First-principles data

Calculations on Hg2Mg3S2Te3 (R3m) with PET-OMat-S (machine-learned potential) yield a bulk modulus B_0 of 38 GPa.

Calculations on Sc₂Co₃Ga (#166) with CHGNet 0.3.0 (machine-learned potential) yield a lowest zone-centre optic mode frequency (negative when imaginary) of -28.29 cm⁻¹.

Calculations on the (100) surface of Ga2S3 (Imm2) (ending in Ga2S3 over Ga2S3, from the bulk band edges) with DFT (r2SCAN) yield a surface EA of 4.14 eV.

Calculations on Sr4GeAs4 (P-43n) with r2SCAN+rVV10 yield a heat of formation of -1.20 eV/atom.